With PET-OMat-S (machine-learned potential), we obtain for HgCd3S2Se2 (space group R3m, No. 160) a unit cell volume (hexagonal axes) of 676.5 Å³ and a number of formula units Z of 3.

With PBEsol, we obtain for Nb3Cu2Al4 (space group C2/m, No. 12) a unit-cell volume (Z = 2) of 272.9 Å³ and a volume per atom of 15.16 Å³.

With r2SCAN+rVV10, we obtain for SrSe2S (space group P-421m) a unit cell volume (Z = 2) of 199.6 Å³ and a volume per atom of 24.95 Å³.

With r²SCAN, we obtain for RhAsO4 (space group I41md, No. 109) a unit-cell volume (Z = 4) of 239.8 Å³.

With PBEsol, we obtain for In4Ga2Al3Sb3As6 (space group Cm, No. 8) a conventional cell volume of 975.4 Å³ and a number of formula units Z of 2.

Calculations on Ga2AlN3 (space group Immm, No. 71) with LDA yield a cell volume of 106.7 Å³ and a number of formula units Z of 2.

Calculations on Zr3W2Ga3B (space group P63/mcm, No. 193) with r²SCAN yield a unit cell volume of 292.5 Å³ and a number of formula units Z of 2.

Calculations on NaGe2 (space group P-3m1, No. 164) with PBE yield a conventional cell volume of 73.40 Å³, a number of atoms in the cell of 3 and a volume per atom of 24.47 Å³.

Calculations on B1 SiC with non-SCC DFTB (tight binding) yield a cell volume of 91.11 Å³ and a number of formula units Z of 4.

Calculations on CoNiSn4 (space group R-3m, No. 166) with PBEsol yield a unit cell volume (hexagonal axes) of 348.4 Å³ and a number of formula units Z of 3.

Calculations on C14 ZrAl2 with revTPSS yield a volume of the unit cell (12 atoms) of 209.0 Å³.

With rev-vdW-DF2, we obtain for GeC (space group P-6m2) a unit-cell volume (Z = 2) of 63.25 Å³.

Calculations on BaPd3Ag9 (space group C2/m, No. 12) with r²SCAN yield a unit-cell volume (Z = 2) of 493.7 Å³.

Calculations on LiHf2Ti (space group P4/mmm) with PBEsol yield a unit cell volume of 77.04 Å³, a number of formula units Z of 1 and a volume per atom of 19.26 Å³.

Calculations on HfTe (space group I41md, No. 109) with MS-PBEl yield a unit-cell volume (8 atoms) of 184.1 Å³ and a volume per atom of 23.01 Å³.

Calculations on Cs2MgCdAs2 (space group P-4m2, No. 115) with r2SCAN+rVV10 yield a unit cell volume of 182.8 Å³, a number of atoms in the cell of 6 and a volume per atom of 30.47 Å³.